Calculated properties

When C18H17ClN2O2 (P-1) is calculated with r2SCAN+rVV10, the formation energy relative to the convex hull is 272 meV atom⁻¹, the cohesion energy is 4.96 eV/atom and the crystallographic density Dx is 1.47 g cm⁻³.
We ran r2SCAN+U on NiCeLi2O4 (I-4m2) and found that its formation energy relative to the convex hull is 75 meV atom⁻¹ and its crystallographic density Dx is 5.31 g cm⁻³.
When CsGaUS4 (P21/m) is calculated with r2SCAN+rVV10, the formation energy relative to the convex hull is 41 meV atom⁻¹, the cohesion energy is 4.62 eV/atom, the crystallographic density Dx is 5.02 g cm⁻³ and the ΔHf (incl. SOC) is -1.452 eV/atom.
We ran r2SCAN+rVV10 on C16H14F3N3O3 (P-1) and found that its formation energy relative to the convex hull is 257 meV atom⁻¹, its cohesion energy is 5.04 eV/atom and its crystallographic density Dx is 1.77 g cm⁻³.
We ran r2SCAN on CeCs2O3 (Cmc21) and found that its formation energy relative to the convex hull is 0.0 meV atom⁻¹, its cohesion energy is 4.83 eV/atom and its crystallographic density Dx is 5.22 g cm⁻³.
We ran r2SCAN+rVV10 on TiCsSeS2 (P-1) and found that its formation energy relative to the convex hull is 4 meV atom⁻¹, its cohesion energy is 4.35 eV/atom and its crystallographic density Dx is 3.62 g cm⁻³.
When Ba2US5H (Cmc21) is calculated with r2SCAN+rVV10, the formation energy relative to the convex hull is 10 meV atom⁻¹, the cohesion energy is 4.90 eV/atom, the crystallographic density Dx is 4.90 g cm⁻³ and the ΔHf (incl. SOC) is -1.781 eV/atom.
When Cs2PoS2 (Cmc21) is calculated with r2SCAN+rVV10, the formation energy relative to the convex hull is 0.0 meV atom⁻¹, the cohesion energy is 3.04 eV/atom, the crystallographic density Dx is 5.08 g cm⁻³ and the ΔHf (incl. SOC) is -0.996 eV/atom.
We ran r2SCAN on LuAsP4 (P21/m) and found that its formation energy relative to the convex hull is 27 meV atom⁻¹, its cohesion energy is 4.03 eV/atom and its crystallographic density Dx is 5.09 g cm⁻³.
We ran r2SCAN on Cr5AgS8 (P21/m) and found that its formation energy relative to the convex hull is 22 meV atom⁻¹, its cohesion energy is 4.07 eV/atom and its crystallographic density Dx is 4.06 g cm⁻³.
We ran r2SCAN+rVV10 on In2GeTe4 (I-4) and found that its formation energy relative to the convex hull is 111 meV atom⁻¹, its cohesion energy is 2.98 eV/atom, its crystallographic density Dx is 5.33 g cm⁻³ and its ΔHf (incl. SOC) is -0.212 eV/atom.
When C4H10CoKN2O7 (P2/c) is calculated with r2SCAN+U+rVV10, the formation energy relative to the convex hull is 80 meV atom⁻¹ and the crystallographic density Dx is 2.06 g cm⁻³.
When MoBi6O12 (R-3) is calculated with r2SCAN, the formation energy relative to the convex hull is 31 meV atom⁻¹, the cohesion energy is 4.29 eV/atom, the crystallographic density Dx is 8.75 g cm⁻³ and the ΔHf (incl. SOC) is -1.331 eV/atom.
When brownmillerite-type GaMnSr2O5 is calculated with r2SCAN+U, the formation energy relative to the convex hull is 0.0 meV atom⁻¹ and the crystallographic density Dx is 5.25 g cm⁻³.
When alpha-PbO2-type ZnF2 is calculated with r2SCAN, the formation energy relative to the convex hull is 0.0 meV atom⁻¹, the cohesion energy is 3.66 eV/atom and the crystallographic density Dx is 5.05 g cm⁻³. Experimentally, ZnF2 (P42/mnm) has a cohesive energy of 244.8 kcal/mol. Experimentally, ZnF2 (rutile, P42/mnm) has a density of 4.95 g/cm³ (296 K, X-ray density).
We ran r2SCAN+rVV10 on USbS4 (C2/m) and found that its formation energy relative to the convex hull is 74 meV atom⁻¹, its cohesion energy is 4.50 eV/atom, its crystallographic density Dx is 5.18 g cm⁻³ and its ΔHf (incl. SOC) is -0.990 eV/atom.
We ran r2SCAN+U on V10BaO15 (Cmce) and found that its formation energy relative to the convex hull is 0.0 meV atom⁻¹ and its crystallographic density Dx is 5.24 g cm⁻³.
We ran r2SCAN+rVV10 on MnSb4Se7 (Cm) and found that its formation energy relative to the convex hull is 21 meV atom⁻¹, its cohesion energy is 3.17 eV/atom, its crystallographic density Dx is 5.63 g cm⁻³ and its ΔHf (incl. SOC) is -0.368 eV/atom.
When HfCe2Rb2S6 (C2/m) is calculated with r2SCAN+rVV10, the formation energy relative to the convex hull is 32 meV atom⁻¹, the cohesion energy is 5.25 eV/atom, the crystallographic density Dx is 4.17 g cm⁻³ and the ΔHf (incl. SOC) is -2.011 eV/atom.
When Zn3PI2Br (Pm) is calculated with r2SCAN+rVV10, the formation energy relative to the convex hull is 10 meV atom⁻¹, the cohesion energy is 2.45 eV/atom, the crystallographic density Dx is 4.78 g cm⁻³ and the ΔHf (incl. SOC) is -0.591 eV/atom.
When Pt3Cd2O8 (R-3m) is calculated with r2SCAN, the formation energy relative to the convex hull is 0.0 meV atom⁻¹, the cohesion energy is 4.11 eV/atom, the crystallographic density Dx is 9.29 g cm⁻³ and the ΔHf (incl. SOC) is -0.909 eV/atom.
When Ta4MnBa3O15 (P4/mbm) is calculated with r2SCAN+U, the formation energy relative to the convex hull is 24 meV atom⁻¹, the crystallographic density Dx is 7.70 g cm⁻³ and the ΔHf (incl. SOC) is -3.172 eV/atom.
We ran r2SCAN+U on Li2Fe3P4O14 (P21/c) and found that its formation energy relative to the convex hull is 0.0 meV atom⁻¹ and its crystallographic density Dx is 3.41 g cm⁻³.
When CrP4O11 (P-1) is calculated with r2SCAN+U, the formation energy relative to the convex hull is 67 meV atom⁻¹ and the crystallographic density Dx is 2.78 g cm⁻³.